Crystal, Symmetry, System, Theory, Remark, Result
RhGe, Pm-3m, -, r2SCAN, -, largest atom-resolved magnetic moment 0.35 μ_B; magnetic polarization J 0.16 T; magnitude of the spin polarization at the Fermi level 47 %; energy by which FM order is favored over the best competing order 5.2 meV per magnetic atom
RbCrTe2, "R-3m, no. 166", -, r2SCAN+rVV10, the magnetic order is undecided, magnetization M 0.75 Bohr magnetons per atom
PtZn7, "Fm-3m, no. 225", "+1.5% biaxial strain in the (110) plane, other dimensions held", SevenNet-0 (machine-learned potential), -, "strain energy per atom 3.678 meV atom⁻¹; average in-plane normal stress (+ tensile, − compressive) 2.529 GPa"
MgGa2SiN4, "Pmn21, no. 31", Be substitutional on Ga, "r2SCAN, against HSE06's band edges", -, acceptor charge transition level referenced to the VBM 0.87 eV; distance of the deepest charge transition level from the closer band edge 0.87 eV